{"compound": "PtPd2Cd", "space_group": "P4/mmm, #123", "method": "rev-vdW-DF2", "C13 [GPa]": 154.8, "C33 [GPa]": 189.6, "C44 [GPa]": 77.80, "polycrystalline Poisson's ratio ν (Hill average)": 0.379, "isotropic aggregate VP [km/s]": 4.080, "polycrystalline transverse sound velocity [km/s]": 1.802}
{"compound": "MgTa2C", "space_group": "R3m, #160", "method": "PBEsol", "C13 [GPa]": 69.89, "C33 [GPa]": 235.8, "C44 [GPa]": 84.12, "intraband plasma frequency ωp (isotropic average) [eV]": 2.248, "intraband plasma frequency ωp (E ∥ ab) [eV]": 2.039, "Drude ħω_p (c-axis component) [eV]": 2.615}
{"compound": "CdIn2SnO6", "space_group": "R3, #146", "method": "PBEsol", "C13 [GPa]": 105.2, "C33 [GPa]": 197.6, "C44 [GPa]": 49.11, "polycrystalline Poisson's ratio ν (Hill average)": 0.343, "isotropic aggregate VP [km/s]": 5.659, "polycrystalline transverse sound velocity [km/s]": 2.768}
{"compound": "Zr2NiZn", "space_group": "P4/mmm, #123", "method": "PBEsol", "C13 [GPa]": 115.6, "C33 [GPa]": 160.3, "C44 [GPa]": 30.70, "polycrystalline Poisson's ratio ν (Hill average)": 0.396, "isotropic aggregate VP [km/s]": 4.775, "polycrystalline transverse sound velocity [km/s]": 1.982}